Simulation summary

## Bi2INdO4 (P4/mmm)
r2SCAN meta-GGA results
2p orbital population per O atom (occupied states): 5.0
band center ε_2p − E_VBM of occupied O states: -2.46 eV
5p orbital population per I atom (occupied states): 5.5
band center ε_5p − E_VBM of occupied I states: -1.34 eV

## Pt2Sn2TaY (Pmn21)
r2SCAN meta-GGA results
4d orbital population per Y atom (occupied states): 2.2
band center ε_4d − E_VBM of occupied Y states: -2.42 eV
5d orbital population per Ta atom (occupied states): 3.8
band center ε_5d − E_VBM of occupied Ta states: -2.64 eV
5d orbital population per Pt atom (occupied states): 8.9
band center ε_5d − E_VBM of occupied Pt states: -4.07 eV

## AuFe4Ti (F-43m)
r2SCAN meta-GGA results
3d orbital population per Ti atom (occupied states): 2.9
centroid of the occupied Ti 3d PDOS (EF = 0): -1.94 eV
3d orbital population per Fe atom (occupied states): 6.8
centroid of the occupied Fe 3d PDOS (EF = 0): -2.67 eV
5d orbital population per Au atom (occupied states): 9.6
centroid of the occupied Au 5d PDOS (EF = 0): -5.36 eV

## Pd3V (P63/mmc)
r2SCAN meta-GGA results
3d orbital population per V atom (occupied states): 3.7
centroid of the occupied V 3d PDOS (EF = 0): -1.95 eV
4d orbital population per Pd atom (occupied states): 9.3
centroid of the occupied Pd 4d PDOS (EF = 0): -3.20 eV

## BaCu2LaO5 (P4/mmm)
r2SCAN meta-GGA results
3d orbital population per Cu atom (occupied states): 9.1
centroid of the occupied Cu 3d PDOS (EF = 0): -3.16 eV
2p orbital population per O atom (occupied states): 5.0
centroid of the occupied O 2p PDOS (EF = 0): -2.65 eV

## Al8Fe4Tm (I4/mmm)
r2SCAN meta-GGA results
5d orbital population per Tm atom (occupied states): 2.4
centroid of the occupied Tm 5d PDOS (EF = 0): -2.63 eV
3d orbital population per Fe atom (occupied states): 6.9
centroid of the occupied Fe 3d PDOS (EF = 0): -2.28 eV
3p orbital population per Al atom (occupied states): 2.3
centroid of the occupied Al 3p PDOS (EF = 0): -3.86 eV

## Cu3GdO8Pb2Sr2 (P4/mmm)
r²SCAN+U results
4f orbital population per Gd atom (occupied states): 7.1
band center ε_4f − E_VBM of occupied Gd states: -3.25 eV
3d orbital population per Cu atom (occupied states): 9.3
band center ε_3d − E_VBM of occupied Cu states: -3.56 eV
2p orbital population per O atom (occupied states): 5.1
band center ε_2p − E_VBM of occupied O states: -2.86 eV

## Hf2TiNi2Pd2As4 (Pm)
r2SCAN meta-GGA results
4d orbital population per Pd atom (occupied states): 9.2
centroid of the occupied Pd 4d PDOS (EF = 0): -3.84 eV
4s orbital population per As atom (occupied states): 1.5
centroid of the occupied As 4s PDOS (EF = 0): -12.33 eV
4p orbital population per As atom (occupied states): 3.8
centroid of the occupied As 4p PDOS (EF = 0): -4.44 eV